compound & space group & system & method & remark & result \\
\hline
triclinic BiTe$_{2}$ & P-1 & - & SCAN+rVV10 & - & density of states within about 0.2 eV of the Fermi level 0.347 states/eV per atom \\
ZrNbF6 & Fm-3m & - & LDA & doubtful: a missing or small moment may come from starting with too little spin, or none & density of states within about 0.2 eV of the Fermi level 1.081 states/eV per atom \\
orthorhombic Pb$_{4}$SiGe$_{3}$ & Pmm2 & - & PBEsol & - & density of states within about 0.2 eV of the Fermi level 0.460 states/eV per atom \\
monoclinic B$_{4}$N$_{2}$PAs & Cm & on the lattice of B4N2PSb & GFN1-xTB (tight binding) & - & density of states within about 0.2 eV of the Fermi level 0.179 states/eV per atom \\
orthorhombic TiRhPtCu & Pmmm & at 6 GPa & r2SCAN & - & density of states within about 0.2 eV of the Fermi level 0.192 states/eV per atom; mean Fermi velocity 4.363 10⁵ m/s \\
cubic elemental chromium & Im-3m & -0.5% biaxial strain in the (001) plane & PBEsol & - & density of states within about 0.2 eV of the Fermi level 0.691 states/eV per atom; mean Fermi velocity 5.326 10⁵ m/s; energy relative to the unstrained cell 1.316 meV/atom; mean in-plane stress, positive in tension -2.966 GPa \\
Y2CoPt3Si4 & P-4m2 & - & r2SCAN & - & density of states within about 0.2 eV of the Fermi level 0.384 states/eV per atom; spin polarisation near the Fermi level 10.99 %; shear modulus (Hill average) 64.04 GPa; Young's modulus (Hill average) 169.6 GPa; elastic constant C11 244.5 GPa; elastic constant C12 90.68 GPa \\
rhombohedral CsPtF$_{6}$ & R-3m & - & PBEsol & - & density of states within about 0.2 eV of the Fermi level 1.654 states/eV per atom; shear modulus (Hill average) 5.23 GPa; Young's modulus (Hill average) 14.12 GPa; elastic constant C11 29.39 GPa; elastic constant C12 12.98 GPa; elastic constant C13 6.50 GPa \\
Nb2CrMn & Fm-3m & (110) surface, 10.8 Å film & PBEsol & - & density of states within about 0.2 eV of the Fermi level 0.927 states/eV per atom; spin polarisation near the Fermi level -2.89 %; largest spin moment on one atom 1.596 μB \\
rhombohedral SrAgCu$_{2}$ & R3m & (11-20)-oriented surface, 4.3 Å film & LDA & - & density of states within about 0.2 eV of the Fermi level 0.368 states/eV per atom \\
tetragonal CaAu$_{2}$Ge$_{2}$ & I4/mmm & on the lattice of CaPd2Ge2 & r²SCAN+SOC & - & density of states within about 0.2 eV of the Fermi level 0.258 states/eV per atom \\
orthorhombic La$_{2}$NiZn & Amm2 & at 3 GPa & rVV10 & - & density of states within about 0.2 eV of the Fermi level 1.046 states/eV per atom; mean Fermi velocity 2.527 10⁵ m/s \\
tetragonal Pd$_{2}$Co$_{3}$Pt$_{2}$Ni & I-4m2 & - & r2SCAN & - & density of states within about 0.2 eV of the Fermi level 0.756 states/eV per atom; spin polarisation near the Fermi level -64.93 %; largest spin moment on one atom 2.242 μB \\
rhombohedral Co$_{3}$Ni$_{2}$AgIn$_{2}$ & R3m & - & BEEF-vdW & - & density of states within about 0.2 eV of the Fermi level 1.427 states/eV per atom; spin polarisation near the Fermi level -70.92 %; largest spin moment on one atom 1.488 μB \\
monoclinic GeBiTe$_{3}$ & P2$_{1}$/m & - & rev-vdW-DF2 & - & density of states within about 0.2 eV of the Fermi level 0.559 states/eV per atom \\
triclinic Ni$_{2}$Cu$_{13}$ & P-1 & (010)-oriented surface, 10.7 Å film & PBEsol & - & density of states within about 0.2 eV of the Fermi level 0.416 states/eV per atom \\
Ta2NiIrPt2Zn2 & C222 & +1.6% biaxial strain in the (001) plane & r²SCAN+rVV10 & - & density of states within about 0.2 eV of the Fermi level 0.575 states/eV per atom; energy relative to the unstrained cell 9.716 meV/atom; mean in-plane stress, positive in tension 6.697 GPa \\
orthorhombic Al$_{5}$N$_{2}$As$_{3}$ & Imm2 & on the lattice of Ga5N2As3 & PBEsol & - & density of states within about 0.2 eV of the Fermi level 0.056 states/eV per atom \\
Zr3O & R-3c & (10-10) surface, 6.5 Å film & r2SCAN & - & density of states within about 0.2 eV of the Fermi level 0.658 states/eV per atom \\
tetragonal YbNi$_{2}$As$_{2}$ & I4/mmm & -1% biaxial strain in the (100) plane & r2SCAN & doubtful: the average over energy may be far from the value at the Fermi level itself, and can even change the other way & density of states within about 0.2 eV of the Fermi level 0.847 states/eV per atom \\
tetragonal Mo$_{3}$Cr$_{5}$ & P4/mmm & - & LAK & doubtful & density of states within about 0.2 eV of the Fermi level 0.566 states/eV per atom \\
Y3Pt2Zn & P4/mmm & - & HISS & - & density of states within about 0.2 eV of the Fermi level 0.476 states/eV per atom \\
rhombohedral Hf$_{2}$B & R3m & - & r²SCAN+SOC & - & density of states within about 0.2 eV of the Fermi level 0.542 states/eV per atom \\
tetragonal ScCu$_{2}$Ga$_{4}$ & I4/mmm & at 8 GPa & PBEsol & - & density of states within about 0.2 eV of the Fermi level 0.419 states/eV per atom \\